Simulation summary

SevenNet-0 (machine-learned potential) predicts that tetragonal Ag2CdO4Pb (space group I-42m) has a unit cell volume of 286.2 Å³ and a number of formula units Z of 2.

MS2 predicts that tetragonal B2GaP3 (space group I-4m2) has a volume of the unit cell of 171.6 Å³ and a number of formula units Z of 2.

HSE06 hybrid DFT gives RbBrF (space group Fmmm) a volume of the conventional unit cell (Z = 8) of 661.2 Å³.

SevenNet-0 (machine-learned potential) gives tetragonal PdRuZr4 (space group P4/mmm) a unit-cell volume of 119.4 Å³ and a number of formula units Z of 1.

r2SCAN+rVV10 predicts that lead-tin yellow type I (O4Pb2Sn) (space group P42/mbc) has a volume of the conventional unit cell of 482.2 Å³ and a number of formula units Z of 4.

SCAN gives orthorhombic F3Y (space group Pnma) a unit cell volume of 190.4 Å³, a number of atoms in the cell of 16 and a volume per atom of 11.90 Å³.

r2SCAN meta-GGA predicts that orthorhombic HfN2Ti2 (space group Immm) has a unit-cell volume of 123.0 Å³ and a number of formula units Z of 2.

PET-OMAD-S (machine-learned potential) gives ScPb3S4 (space group Pm-3m) a cell volume V (8 atoms) of 189.7 Å³.